Task: estimate the MACE-MPA-0 (machine-learned potential) result for monoclinic silicon(IV) oxide (SiO2) in C2, monoclinic.
Answer: volume of the conventional unit cell (24 atoms) 380.8 Å³

Q: What does LDA give for tetragonal SnPbSTe in P4/mmm, tetragonal?
A: The volume of the conventional unit cell is 112.4 Å³, the number of formula units Z is 1 and the volume per atom is 28.10 Å³.

Task: estimate the SOGGA result for monoclinic Ni2Ge3O8 in C2/m, monoclinic.
Answer: volume of the conventional unit cell 261.5 Å³ and number of atoms in the cell 26

Task: estimate the r²SCAN result for zinc-blende copper monochloride in F-43m, cubic.
Answer: volume of the conventional unit cell 153.8 Å³ and number of atoms in the cell 8

Q: What does GGA-PBEsol give for cubic Sn3BaTe4 in Pm-3m, cubic?
A: The volume of the conventional unit cell is 273.0 Å³ and the number of formula units Z is 1.

Task: estimate the r²SCAN result for trigonal HfInNaF6 in P312, trigonal.
Answer: volume of the conventional unit cell (9 atoms) 165.4 Å³

Q: What does vdW-DF3-opt2 give for GeAs2Te4 in R-3m?
A: The volume of the conventional unit cell (hexagonal axes, Z = 3) is 581.5 Å³ and the volume per atom is 27.69 Å³.

Task: estimate the r2SCAN+D3(BJ) result for MgVI4 in P2/m.
Answer: volume of the conventional unit cell (6 atoms) 199.2 Å³

Task: estimate the SevenNet-l3i5 (machine-learned potential) result for geikielite (MgTiO3) in R-3.
Answer: volume of the conventional unit cell (hexagonal axes, Z = 6) 316.4 Å³

Q: What does r²SCAN give for half-Heusler SnCoV?
A: The volume of the conventional unit cell is 191.3 Å³, the number of atoms in the cell is 12 and the volume per atom is 15.94 Å³.

Q: What does GGA-PBEsol give for trigonal LaBaSi2Ge2 in P-3m1, trigonal?
A: The volume of the conventional unit cell is 143.0 Å³ and the number of formula units Z is 1.

Q: What does LDA give for h-BN in P63/mmc?
A: The volume of the conventional unit cell is 34.46 Å³, the number of atoms in the cell is 4 and the volume per atom is 8.616 Å³.

Task: estimate the r²SCAN result for Sc3Ga5O12 in Ia-3d.
Answer: volume of the conventional unit cell 1707 Å³ and number of formula units Z 8

Q: What does vdW-DF-cx give for zinc-blende gallium monoarsenide?
A: The volume of the conventional unit cell is 183.2 Å³ and the number of formula units Z is 4.

Q: What does MS2 give for CaAg2Se2 in I4/mmm?
A: The volume of the conventional unit cell (10 atoms) is 218.1 Å³.

Q: What does GGA-PBEsol give for orthorhombic AuZr2B2 in Cmmm, orthorhombic?
A: The volume of the conventional unit cell is 139.1 Å³, the number of atoms in the cell is 10 and the volume per atom is 13.91 Å³.